Calculated properties

Crystal  Symmetry  System  Method  Result
BaCaMg  I4mm  -  DFT (PBEsol)  lowest optical phonon at the zone centre (negative if imaginary) 91.29 cm⁻¹; resistivity from phonons at 300 K (in the basal plane) 39.41 μΩ cm; resistivity from phonons at 300 K (along c) 51.78 μΩ cm; electron-phonon coupling constant λ 0.326; electrons' mean free path at 300 K 5.566 nm
P-3m1 TiSe2(0001) on F-43m BeTe(100)  -  -  r2SCAN+rVV10  shortest distance across 2.19 Å; interface dipole -0.139 eV
Ti$_2$V$_2$O$_7$  C2/m  -  HSE06 hybrid DFT  calculated band gap 2.96 eV
Ca$_6$Bi$_2$AsP  P2$_1$/c  Bi vacancy  r2SCAN+rVV10 with HSE06 band edges  transition level above valence band (+3/+2) 0.34 eV; transition level below conduction band (+3/+2) 1.03 eV; transition level above valence band (+2/+1) 0.71 eV; transition level below conduction band (+2/+1) 0.66 eV; transition level above valence band (+1/0) 1.31 eV; transition level below conduction band (+1/0) 0.05 eV